NaSr4B3N6 (space group Im-3m, #229) | r2SCAN | unit-cell volume (Z = 2) 427.8 Å³
BaGaF5 (space group P2_12_12_1, #19) | r²SCAN+rVV10 | unit-cell volume 379.4 Å³ | number of atoms in the cell 28
TaNb3Ir2Al6 (space group P3m1) | r2SCAN | unit-cell volume (12 atoms) 184.6 Å³ | volume per atom 15.39 Å³
Rb2Cu3PdF12 (space group R-3m, #166) | r²SCAN+U | unit-cell volume (hexagonal axes) 837.0 Å³ | number of atoms in the cell 54 | volume per atom 15.50 Å³
Ni2CuAl3 (space group Cmmm, #65) | PBEsol | unit-cell volume (Z = 2) 144.7 Å³
RbMgAuTe2 (space group I-4m2, #119) | TM | unit-cell volume (Z = 2) 299.6 Å³ | volume per atom 29.96 Å³
θ-Al2O3 (space group C2/m, #12) | rigid-ion Morse (force field) | unit-cell volume 178.7 Å³ | number of atoms in the cell 20 | volume per atom 8.935 Å³
Ba2CoCuN (space group P4/mmm, #123) | r²SCAN+rVV10 | unit-cell volume (Z = 1) 112.5 Å³ | volume per atom 22.50 Å³
C9H10N2S2 (space group P-1, #2) | r²SCAN+rVV10 | unit-cell volume (Z = 2) 486.7 Å³
PbSnSSe (space group R3m, #160) | PBE | unit-cell volume (hexagonal axes, 12 atoms) 330.8 Å³ | volume per atom 27.57 Å³
Sr2Zn3Al5 (space group Ibam, #72) | r2SCAN | unit-cell volume 833.2 Å³ | number of atoms in the cell 40
PbHgSe2 (space group P3m1) | PBEsol | unit-cell volume 133.0 Å³ | number of atoms in the cell 4
InBPSb (space group Pmm2, #25) | LDA | unit-cell volume 82.72 Å³ | number of formula units Z 1 | volume per atom 20.68 Å³
ScIn2GaO6 (space group P-6m2, #187) | rVV10 | unit-cell volume 127.7 Å³ | number of atoms in the cell 10 | volume per atom 12.77 Å³
NiCo2MnNb2O9 (space group P-3, #147) | r²SCAN+rVV10 | unit-cell volume (30 atoms) 321.9 Å³ | volume per atom 10.73 Å³
MgCd3Zn8Te12 (space group P1, #1) | HSEsol | unit-cell volume (Z = 1) 714.0 Å³
BaZrF6 (space group R-3m, #166) | r2SCAN | unit-cell volume (hexagonal axes) 372.5 Å³ | number of atoms in the cell 24 | volume per atom 15.52 Å³
SrAu5Sn2 (space group Immm) | r2SCAN | unit-cell volume 364.2 Å³ | number of formula units Z 2 | volume per atom 22.76 Å³
Ba2Ni3Sb4 (space group Ibam, #72) | r²SCAN+rVV10 | unit-cell volume (Z = 4) 887.8 Å³
Al2SnSe (space group I-42d, #122) | WC | unit-cell volume 434.9 Å³ | number of formula units Z 4
CaNi5 (space group P6/mmm) | r2SCAN | unit-cell volume (Z = 1) 80.28 Å³
RuNiSi2 (space group Pmn2_1, #31) | PBE | unit-cell volume 104.0 Å³ | number of formula units Z 2
Hg6Cd (space group R-3, #148) | LDA | unit-cell volume (hexagonal axes, Z = 3) 467.0 Å³ | volume per atom 22.24 Å³
In9Al2GaSe12 (space group P31m, #157) | PBE+D3(BJ) | unit-cell volume 671.3 Å³ | number of atoms in the cell 24